DFT results

r2SCAN predicts that Mg2IrCu3 (R-3m) has a unit-cell volume (hexagonal axes) of 260.3 Å³ and a number of formula units Z of 3.
SevenNet-0 (machine-learned potential) predicts that Ru4Ir3 (Imm2, No. 44) has a unit-cell volume of 200.4 Å³ and a number of formula units Z of 2.
PET-OMat-S (machine-learned potential) predicts that Al2Ga2PAs3 (Amm2, No. 38) has a unit-cell volume of 366.9 Å³ and a number of formula units Z of 2.
PET-OMat-S (machine-learned potential) gives Sn5Si6 (C2/c) a unit-cell volume of 984.9 Å³ and a number of formula units Z of 4.
r2SCAN gives germanium ditelluride (I-42d, No. 122) a unit-cell volume of 432.5 Å³, a number of formula units Z of 4 and a volume per atom of 36.04 Å³.
LDA predicts that CsCl-type cesium iodide (Pm-3m, No. 221) has a unit-cell volume of 85.28 Å³, a number of atoms in the cell of 2 and a volume per atom of 42.64 Å³.
PBEsol predicts that α-quartz germanium dioxide has a unit-cell volume (Z = 3) of 122.6 Å³ and a volume per atom of 13.62 Å³.
r2SCAN predicts that Co6BSn2 (Fm-3m, No. 225) has a unit-cell volume of 420.3 Å³, a number of atoms in the cell of 36 and a volume per atom of 11.68 Å³.